PBEsol+DMFT predicts that β-Nb2C (at 9 GPa) has a largest local d moment surviving at long times in the paramagnet of 0.000 μB, a largest unscreened (instantaneous) d-shell local moment of 1.689 μB and a QP mass enhancement of 1.084.